First-principles data

[r2SCAN] YMgAlGe2 [P3m1]: electric field gradient asymmetry η at the aluminum nucleus = 0.00, Al quadrupolar coupling constant CQ (absolute value) = 1.88 MHz, highest Al NQR frequency = 0.565 MHz
[r2SCAN] BaCa2Ag [P4/mmm]: electric field gradient asymmetry η at the silver nucleus = 0.00
[r2SCAN] tetragonal intermetallic BaSrLa2Ir [P4/mmm]: electric field gradient asymmetry η at the barium nucleus = 0.00, Sr-site Vzz = -14.0 ×10²¹ V/m², electric field gradient asymmetry η at the strontium nucleus = 0.00
[r2SCAN+rVV10] tetragonal silver magnesium indium selenide (Ag2MgInSe4) [I-4]: electric field gradient asymmetry η at the selenium nucleus = 0.75
[r2SCAN+rVV10] rhombohedral ordered K0.5Li0.5HgI3 [R-3]: electric field gradient asymmetry η at the iodine nucleus = 0.23, I quadrupolar coupling constant CQ (absolute value) = 933 MHz, highest I NQR frequency = 277 MHz
[r2SCAN+rVV10] monoclinic barium gold nitride (Ba8AuN2) [C2/c]: electric field gradient asymmetry η at the nitrogen nucleus = 0.86